First-principles data

Crystal  Symmetry  Functional  Result
L11 NiCu  R-3m  r2SCAN  cell volume V (hexagonal axes, 6 atoms) 65.21 Å³
TlIn3Ga4C6  No. 6  PBEsol  cell volume V (14 atoms) 212.4 Å³
Cd2SSe  No. 156  PET-OMAD-S (machine-learned potential)  unit cell volume 105.6 Å³; number of formula units Z 1; volume per atom 26.40 Å³
In4GeS3  I4/mmm  PBEsol  conventional cell volume (16 atoms) 346.1 Å³; volume per atom 21.63 Å³
PbSb2O6-type strontium metaantimonate  No. 162  LDA  unit cell volume (9 atoms) 129.7 Å³
VSnS3Se  No. 6  HSE06+D3(BJ)  volume of the unit cell 121.3 Å³; number of formula units Z 1
Ca4Pd3Cu  No. 25  r2SCAN  cell volume V (8 atoms) 187.7 Å³; volume per atom 23.47 Å³
Li2HgSn  No. 216  PW91  unit cell volume 321.1 Å³; number of formula units Z 4
RbGeBrI2  No. 8  LDA  unit cell volume (10 atoms) 357.8 Å³
ordered NiSCl0.5I0.5  No. 25  r²SCAN+rVV10  unit cell volume 121.2 Å³; number of atoms in the cell 6; volume per atom 20.20 Å³
Cu4Au3Al  No. 71  r2SCAN  cell volume 225.4 Å³; number of atoms in the cell 16
Sr3SiO  Imma  B1WC  cell volume V 497.2 Å³; number of atoms in the cell 20
AcAl2  P6/mmm  r2SCAN  unit cell volume 84.30 Å³; number of atoms in the cell 3
NaAl3  No. 194  r2SCAN  unit cell volume 482.9 Å³; number of formula units Z 6; volume per atom 20.12 Å³
Ni6BPb2  P-62m  PBE  cell volume 123.0 Å³; number of formula units Z 1
ordered In0.25Al0.75P0.5Sb0.25As0.25  No. 38  MS0  unit-cell volume (16 atoms) 391.4 Å³
FeSn2  I4/mcm  PET-OMat-S (machine-learned potential)  conventional cell volume 230.5 Å³; number of atoms in the cell 12
Cd2Si3GeO10  No. 2  PBEsol  volume of the conventional unit cell 167.1 Å³; number of formula units Z 1
MoCu  No. 221  r2SCAN  unit-cell volume (Z = 1) 27.27 Å³
TiCoNi2Al2  No. 156  PBE  unit-cell volume 74.62 Å³; number of formula units Z 1; volume per atom 12.44 Å³
Co2Ni2GeSi3  Pm  MACE-MPA-0 (machine-learned potential)  unit cell volume 97.83 Å³; number of formula units Z 1
Ga4B3Sb7  No. 160  PET-OMat-S (machine-learned potential)  unit cell volume (hexagonal axes, 42 atoms) 1039 Å³; volume per atom 24.73 Å³
YSc5N6  No. 164  LDA  cell volume V (Z = 1) 136.2 Å³; volume per atom 11.35 Å³
BaSrHfZrO6  F-43m  SevenNet-0+D3(BJ) (machine-learned potential)  conventional cell volume 583.2 Å³; number of formula units Z 4
ordered PbPtS0.5Se1.5  No. 99  BEEF-vdW  unit cell volume 191.4 Å³; number of atoms in the cell 8; volume per atom 23.93 Å³
Cs2CdCl2Br2  No. 139  PBEsol  volume of the unit cell 484.9 Å³; number of formula units Z 2
Cs2NaAlH6  No. 225  revPBE  unit cell volume 682.3 Å³; number of formula units Z 4
Ti6Ga2As  P-62m  OFR2  unit cell volume 144.5 Å³; number of formula units Z 1
EuAuHg2  No. 63  r2SCAN  cell volume 392.3 Å³; number of formula units Z 4
K2MgF4  No. 227  r2SCAN  volume of the conventional unit cell (56 atoms) 961.5 Å³
Mo4V2C3  No. 157  PBEsol  unit cell volume 105.5 Å³; number of formula units Z 1
Sr2Bi  No. 139  LDA  unit cell volume (12 atoms) 435.8 Å³